Calculations on As3 Co1 Mo2 (space group R3̄c, #167) with r2SCAN+rVV10 yield a total magnetic moment of 0.00 μB per formula unit.
Calculations on Au3 S2 Tl1 (space group P3̄m1, #164) with r2SCAN yield a total magnetic moment of 0.00 μB per formula unit.
With r2SCAN+U, we obtain for F48 Fe15 Pd1 Rb16 (space group Fmmm, #69) a total magnetic moment of 2.00 μB per formula unit.
With PBE, we obtain for Sn1 Te4 V1 (space group P2/m, #10) (remark: another spin order may be lower) a total magnetic moment of 1.07 μB per formula unit.